{"formula": "cubic AuZn(100) deposited on tetragonal Ca₄Sb₂O(001)", "xc": "r2SCAN+rVV10 with HSE06 band edges", "remark": "this method failed a lab check: a barrier's change between two metals on one substrate", "barrier height Φ_Bn [eV]": 0.663, "barrier height Φ_Bp [eV]": 0.701}
{"formula": "Si(110)–Ca₅Si₃ interface, with segregated In", "xc": "r2SCAN with HSE06 band edges", "remark": "this method failed its lab check", "barrier height Φ_Bn [eV]": 0.70, "barrier height Φ_Bp [eV]": 0.42}
{"formula": "Na(110) on Sr-ended SrHfO3(101) (orthorhombic perovskite structure)", "xc": "r2SCAN+rVV10 with HSE06 band edges", "barrier height Φ_Bn [eV]": 1.86}
{"formula": "Immm Nb3B4(101) on P21/c Bi2O3(11-1)", "xc": "r2SCAN+rVV10 with HSE06 band edges", "remark": "this method failed a lab check: a barrier's change between two metals on one substrate", "barrier height Φ_Bn [eV]": 0.754, "barrier height Φ_Bp [eV]": 2.31}
{"formula": "HfSi2 on ZnO(10-10)", "xc": "r2SCAN with HSE06 band edges", "remark": "this method failed its lab check", "barrier height Φ_Bn [eV]": -0.44, "barrier height Φ_Bp [eV]": 2.94}
{"formula": "cubic Laves phase NdMg₂(111) deposited on rhombohedral InF₃(0001)", "xc": "r2SCAN+rVV10 with HSE06 band edges", "remark": "this method failed a lab check: a barrier's change between two metals on one substrate; 4f levels left out", "barrier height Φ_Bn [eV]": 0.14, "barrier height Φ_Bp [eV]": 6.30}
{"formula": "Co2Si-type Ni₂Ge(001) deposited on monoclinic InTaO₄(110)", "xc": "r2SCAN+rVV10 with HSE06 band edges", "remark": "this method failed a lab check: a barrier's change between two metals on one substrate", "barrier height Φ_Bn [eV]": 1.77, "barrier height Φ_Bp [eV]": 3.59}
{"formula": "TiN(111)/GaN(101̄0) contact with Te_N at the interface", "case": "3.03×10¹⁴ cm⁻²", "xc": "r²SCAN", "remark": "a lone dopant may differ; an idealized interface; this method failed its lab check on Si and Ge", "electron Schottky barrier height [eV]": 0.26, "φ_B,p [eV]": 2.09}
{"formula": "cubic FeNi₃(110) deposited on monoclinic HfO₂(101̄)", "xc": "r2SCAN+rVV10 with HSE06 band edges", "remark": "this method failed a lab check: a barrier's change between two metals on one substrate", "barrier height Φ_Bn [eV]": 2.23, "barrier height Φ_Bp [eV]": 3.44}
{"formula": "B2 SmRh(100) deposited on B1 KI(100)", "xc": "r2SCAN+rVV10 with HSE06 band edges", "remark": "this method failed a lab check: a barrier's change between two metals on one substrate; 4f levels left out", "barrier height Φ_Bn [eV]": 1.19, "barrier height Φ_Bp [eV]": 3.52}
{"formula": "AlAs(110)–Al interface", "experimental value": "Al on AlAs: Schottky barrier for electrons = 0.99 eV (film, (100) face, n-type, MBE-grown As-rich (1x1) starting surface, I-V), Schottky barrier for holes = 1.4 eV", "xc": "r2SCAN with HSE06 band edges", "remark": "this method failed a lab check: a barrier's change between two contacts on one III–V crystal; this method failed a lab check: a barrier's change between two nitrides or other such compounds on Si or Ge", "barrier height Φ_Bn [eV]": 0.89, "barrier height Φ_Bp [eV]": 1.10}
{"formula": "CdSe(0001)–OsO₂ interface", "xc": "r2SCAN with HSE06 band edges", "remark": "this method failed its lab check", "barrier height Φ_Bn [eV]": 0.64, "barrier height Φ_Bp [eV]": 0.78}
{"formula": "ZrO₂(001) (baddeleyite structure)/Os(0001) interface", "xc": "r2SCAN+rVV10 with HSE06 band edges", "barrier height Φ_Bn [eV]": 1.69}
{"formula": "trigonal Ti₂O(0001) deposited on cubic AlSb(111)B", "xc": "r2SCAN+rVV10 with HSE06 band edges", "remark": "this method failed a lab check: a barrier's change between two metals on one substrate", "barrier height Φ_Bn [eV]": 1.30, "barrier height Φ_Bp [eV]": 0.253}
{"formula": "tetragonal WSi₂(101) deposited on orthorhombic LaYO₃(001)", "xc": "r2SCAN+rVV10 with HSE06 band edges", "remark": "this method failed a lab check: a barrier's change between two metals on one substrate", "barrier height Φ_Bn [eV]": 2.74, "barrier height Φ_Bp [eV]": 3.62}
{"formula": "Cd₂SeTe(001)–YAs interface", "xc": "r2SCAN with HSE06 band edges", "remark": "this method failed a lab check: a barrier's change between two contacts on one III–V crystal; this method failed a lab check: a barrier's change between two nitrides or other such compounds on Si or Ge", "barrier height Φ_Bn [eV]": -0.198, "barrier height Φ_Bp [eV]": 1.29}
{"formula": "Aem2 Ta3S2(010) on F-43m BN(110)", "xc": "r2SCAN+rVV10 with HSE06 band edges", "remark": "this method failed a lab check: a barrier's change between two metals on one substrate", "barrier height Φ_Bn [eV]": 2.77, "barrier height Φ_Bp [eV]": 3.02}
{"formula": "ZnO(101̄0)–PdGa interface", "xc": "r2SCAN with HSE06 band edges", "remark": "this method failed its lab check", "barrier height Φ_Bn [eV]": 0.19, "barrier height Φ_Bp [eV]": 2.31}
{"formula": "body-centered cubic Mo(110) deposited on cuprite Cu₂O(110)", "xc": "r2SCAN+rVV10 with HSE06 band edges", "remark": "this method failed a lab check: a barrier's change between two metals on one substrate", "barrier height Φ_Bn [eV]": 0.91, "barrier height Φ_Bp [eV]": 1.04}
{"formula": "Si(111)–NiSi interface, with segregated Se", "xc": "r2SCAN with HSE06 band edges", "remark": "this method failed its lab check", "barrier height Φ_Bn [eV]": 0.51, "barrier height Φ_Bp [eV]": 0.61}
{"formula": "Fm-3m NiSi2(111) on Fd-3m C(111), fit 2", "xc": "r2SCAN+rVV10 with HSE06 band edges", "remark": "this method failed a lab check: a barrier's change between two metals on one substrate", "barrier height Φ_Bn [eV]": 4.27, "barrier height Φ_Bp [eV]": 1.03}
{"formula": "single-layer WSe₂/TiN(110) interface", "xc": "r2SCAN+rVV10 with HSE06 band edges", "remark": "this method failed a lab check: a barrier's change between two contacts, against spectra", "barrier height Φ_Bn [eV]": 0.429, "barrier height Φ_Bp [eV]": 1.321}
{"formula": "BeTe(110)–PtSi interface", "xc": "r2SCAN with HSE06 band edges", "remark": "this method failed a lab check: a barrier's change between two contacts on one III–V crystal; this method failed a lab check: a barrier's change between two nitrides or other such compounds on Si or Ge", "barrier height Φ_Bn [eV]": 1.72, "barrier height Φ_Bp [eV]": 0.685}
{"formula": "Pm-3m YZn(111) on I4/mcm SrS2(001)", "xc": "r2SCAN+rVV10 with HSE06 band edges", "remark": "this method failed a lab check: a barrier's change between two metals on one substrate", "barrier height Φ_Bn [eV]": 1.01, "barrier height Φ_Bp [eV]": 1.37}
{"formula": "a-Ca₀.₉La₀.₁O₁.₀₅/GaN", "xc": "r2SCAN with hybrid band edges", "remark": "a learned potential made the glass; this method failed a lab check: barrier for electrons", "conduction band offset of Ca₀.₉La₀.₁O₁.₀₅ with respect to GaN [eV]": 1.195}
{"formula": "α-Al(100) deposited on monoclinic YTaO₄(010), lattice match 3", "xc": "r2SCAN+rVV10 with HSE06 band edges", "remark": "this method failed a lab check: a barrier's change between two metals on one substrate", "barrier height Φ_Bn [eV]": 0.443, "barrier height Φ_Bp [eV]": 5.19}
{"formula": "ZnO(101̄0)–TiH₂ interface", "xc": "r2SCAN with HSE06 band edges", "remark": "this method failed its lab check", "barrier height Φ_Bn [eV]": -0.24, "barrier height Φ_Bp [eV]": 2.74}
{"formula": "AlN(0001)–ScCu₂Ga interface", "xc": "r2SCAN with HSE06 band edges", "remark": "this method failed its lab check", "barrier height Φ_Bn [eV]": 2.67, "barrier height Φ_Bp [eV]": 2.94}
{"formula": "AlN(0001̄)–ZrAl₃ interface", "xc": "r2SCAN with HSE06 band edges", "remark": "this method failed its lab check", "barrier height Φ_Bn [eV]": 2.00, "barrier height Φ_Bp [eV]": 3.60}
{"formula": "hexagonal Ti(101̄1) deposited on monoclinic AlGa₃N₄(010) [wurtzite (11-20)]", "xc": "r2SCAN+rVV10 with HSE06 band edges", "remark": "this method failed a lab check: a barrier's change between two metals on one substrate", "barrier height Φ_Bn [eV]": 0.86, "barrier height Φ_Bp [eV]": 2.87}
{"formula": "Fm-3m Al(100) on Fm-3m NdN(100)", "xc": "r2SCAN+rVV10 with HSE06 band edges", "remark": "this method failed a lab check: a barrier's change between two metals on one substrate; 4f levels left out", "barrier height Φ_Bn [eV]": -0.204, "barrier height Φ_Bp [eV]": 0.700}
{"formula": "SiGe(100)–Ni₃Ge interface", "xc": "r2SCAN with HSE06 band edges", "barrier height Φ_Bn [eV]": 0.681, "barrier height Φ_Bp [eV]": 0.353}